DFT results

Crystal; Symmetry; Functional; Computed optical absorption onset relative to Eg [eV]; Absorption threshold for vertical transitions at α = 10 μm⁻¹ [eV]; Direct-transition absorption coefficient α(589 nm) [per μm]; Ideal PCE at 0.5 μm absorber thickness (direct transitions only) [%]
MgIn2Se4; P-1; r2SCAN+rVV10 shifted to the HSE06 gap; 0.23; 3.05; 1.6; 18.6
HfNb6Cl18; R-3; r2SCAN+rVV10 shifted to the HSE06 gap; 0.07; 1.56; 0.063; 17.4